First-principles data

[r2SCAN+rVV10] monoclinic Cs3Bi2NpSe6 (space group C2/m, #12): maximum local spin magnetic moment μ_spin within a sphere = 3.75 μB
[r2SCAN+U+rVV10] monoclinic Pm2MnCl8 (space group C2/m, #12): in-plane hole effective mass m*_h,∥ = 7.8 mₑ, hole DOS effective mass = 6.1 mₑ, effective density of states at the valence band edge at 300 K = 3.8e+20 cm^-3, splitting between the top valence band and the next same-spin band = 0.16 eV, absolute energy difference between the majority- and minority-spin VBMs = 0.65 eV
[HSE06] monoclinic BaAu2GeSe2S2 (space group C2, #5): optical dielectric constant = 6.33, RI = 2.52, linear birefringence = 0.274, reflectivity below the band gap = 0.186, electronic polarizability = 31.8 Å³ per formula unit
[r2SCAN] hexagonal Ti4AuAlN2 (space group P-6m2, #187): N(E_F) with SOC = 0.49 per eV per atom
[r2SCAN] MoPt on an a-ZrO2 substrate (remark: a learned potential made the glass; this method failed a lab check: effective work function on HfO₂): effective work function of the metal on the dielectric = 4.484 eV
[BLYP] Hf2V2SiGe (space group Cmmm) (remark: doubtful: it includes the strain energy of another functional's geometry): E_f = -0.50 eV atom⁻¹
[r2SCAN] Na6SbF12 (space group R-3): Sb–F nearest-neighbor distance = 1.90 angstrom, Na–F nearest-neighbor distance = 2.20 angstrom
[HSE06] wurtzite aluminum nitride (space group P63mc, #186), vacancy-lithium pair (Vac_{N}–Li_{Al}) (remark: shallow levels aren't counted): highest stable charge state = 2 e, lowest charge at which the defect is stable = -2 e